First-principles data

Q: What does r2SCAN and r2SCAN+rVV10 give for Ca3Se2S in Immm, no. 71?
A: The ε_s is 11.

Q: What does r2SCAN meta-GGA give for SnSrSi3O9 in P-6c2, no. 188?
A: The number of 2p electrons per oxygen atom in filled states is 5.2 and the O 2p-band center vs. VBM (occupied states) is -2.53 eV.

Q: What does r2SCAN meta-GGA give for ScHf2Al2 in P4/mbm (remark: metallic, and in good metals electrons carry most of the heat)?
A: The B/G is 1.49, the v_l is 5.19 km s⁻¹, the S-wave velocity V_S is 3.09 km s⁻¹, the average speed of sound is 3.42 km s⁻¹, the Debye temperature is 375 K and the minimum lattice thermal conductivity is 0.86 W/(m·K).

Task: estimate the PET-OMat-S (machine-learned potential) result for Co2Ta in Fd-3m, no. 227 (+0.75% biaxial strain in the (001) plane).
Answer: elastic strain energy 1.579 meV atom⁻¹ and avg. in-plane stress (+ = tension) 2.624 GPa

Q: What does r2SCAN meta-GGA give for MgSc2Si2 in P4/mbm, no. 127?
A: The unscreened intraband plasma energy is 2.80 eV, the minimum unscreened ħω_p over polarizations is 2.50 eV, the energy of the lowest plasmon mode is 15.45 eV, the solar absorptance of an opaque sample is 50 %, the VLT (10 nm film) is 23 % and the spectral width of the hyperbolic regime is 0.00 eV.

Task: estimate the r2SCAN meta-GGA result for TiCa2O4 in Pnma, no. 62 (at 600 K).
Answer: third-order force as a percentage of the second-order force for classical thermal displacements 22, Γ_4ph as a percentage of Γ_total for heat-carrying phonons 8 and off-diagonal contribution to lattice thermal conductivity in percent 17

Task: estimate the BLYP+U result for KSbF6 in R-3, no. 148.
Answer: electron effective mass m* 0.95 mₑ

Task: estimate the r2SCAN meta-GGA result for Ba2WO3F4 in Cc (remark: signs depend on the cell's orientation).
Answer: ionic contribution to the Pockels coefficient r33 6.32 pm/V, ionic contribution to the Pockels coefficient r23 3.94 pm/V, ionic contribution to the Pockels coefficient r31 -3.28 pm/V, ionic contribution to the Pockels coefficient r21 -3.01 pm/V, ionic contribution to the Pockels coefficient r53 -1.77 pm/V and ionic contribution to the Pockels coefficient r42 1.43 pm/V

Q: What does r2SCAN meta-GGA give for VCs4Se4 in P-43n, no. 218 (remark: the magnetic order is undecided)?
A: The magnetic moment per atom is 0.0 μB per atom.

Task: estimate the DFT (PBEsol) result for Pt2Co9Fe in P3m1, no. 156 (+2% biaxial strain in the (11-20) plane).
Answer: magnetic moment per atom 1.5 μB per atom

Task: estimate the r2SCAN meta-GGA result for Rh3Mg2Sc in P-3m1, no. 164.
Answer: absolute value of eQV_zz/h at the magnesium nucleus 0.551 MHz and highest pure quadrupole resonance frequency of magnesium 0.165 MHz

Q: What does GW (G0W0@PBEsol) give for the (010) surface of SrAu2SiSe4 in I222 (11.6 Å film)?
A: The calculated smallest valence-to-conduction band gap at the same k-point is 2.645 eV.

Task: estimate the r2SCAN meta-GGA result for a (010)-oriented Ga3In2P4As surface in Cm, no. 8 (8.0 Å film).
Answer: surface electron affinity 3.9 eV

Task: estimate the r2SCAN+U+rVV10 result for Cr2MnO8 in P-3, no. 147 (at 600 K).
Answer: third-order force as a percentage of the second-order force for classical thermal displacements 22, Γ_4ph as a percentage of Γ_total for heat-carrying phonons 20 and off-diagonal contribution to lattice thermal conductivity in percent 17

Task: estimate the r2SCAN with spin–orbit coupling result for Zn6Nd2Ge3 in P-62m, no. 189 (remark: The undoped crystal's own electrons and holes change the coefficient by 10 μV/K or more up to 10²⁰ per cm³ at 300 K, up to 10²¹ at 600 K and up to 10²¹ at 900 K, and the second set's often at heavier doping and lower temperature too. Those values, of which some even have their sign reversed, hang on the overlap, and on giving electrons and holes the same relaxation time. r2SCAN can close a real gap).
Answer: undoped a-axis Seebeck coefficient at 300 K -18 uV/K, undoped a-axis Seebeck coefficient at 600 K -17 uV/K, undoped a-axis Seebeck coefficient at 900 K -5 uV/K, S_c (undoped, 300 K) -16 uV/K, S_c (undoped, 600 K) -16 uV/K and S_c (undoped, 900 K) -14 uV/K

Task: estimate the HSE06 hybrid DFT result for UMgB2O7 in Pbcm, no. 57.
Answer: calculated minimum direct band gap 4.38 eV, calculated band gap including spin-orbit coupling 4.06 eV and calculated min. direct gap (incl. SOC) 4.07 eV

Task: estimate the r2SCAN+rVV10 result for Bi3Y6Sb2Te in C2/m, no. 12.
Answer: Te 5p PDOS at E_F (states/eV/Te atom) 0.041

Q: What does r2SCAN+rVV10 with HSE06 band edges give for hexagonal SrCuAs(10-10) on a cubic FeSi(100) substrate?
A: The valence band offset of the film with respect to the substrate is 0.70 eV and the conduction band offset of the film with respect to the substrate is -0.23 eV.

Task: estimate the DFT (PBEsol) result for a (100)-oriented Ga2MgSiN4 surface in I-42m, no. 121 (6.8 Å film) (remark: doubtful).
Answer: E_vac − E_F 5.9 eV

Task: estimate the r2SCAN meta-GGA result for K2CdO10Se2 in P-1, no. 2.
Answer: electron effective mass m_n* (density of states) 11 mₑ, 300 K effective density of conduction-band states N_C 8.8e+20 cm^-3, energy distance to the next-lowest conduction band with the same spin orientation 0.01 eV, energy of the opposite-spin conduction band minimum above the CBM 1.56 eV, hole eff. mass 8.7 mₑ and density-of-states mass m_d* for holes 5.3 mₑ

Q: What does r2SCAN meta-GGA give for RbSi in P-43n, no. 218?
A: The E_form is -0.1 eV per atom.

Q: What does r2SCAN+rVV10 give for tetragonal InGaP2(100) [zincblende (110)] on a tetragonal ZnSnP2(110) substrate (remark: not checked against measurements)?
A: The valence band offset of the film with respect to the substrate is -0.06 eV and the conduction band offset of the film with respect to the substrate is 0.03 eV.

Task: estimate the r2SCAN meta-GGA result for a (11-2)-oriented Y5Ge2O12 surface in C2/m, no. 12 (outermost layer O, subsurface GeO4, O and 5 Y).
Answer: surface energy γ 0.9 J/m^2

Task: estimate the r2SCAN+rVV10 result for Be2K3Cl8 in R-3m, no. 166.
Answer: Be–Cl nearest-neighbor distance 2.01 Å and K–Cl nearest-neighbor distance 3.06 Å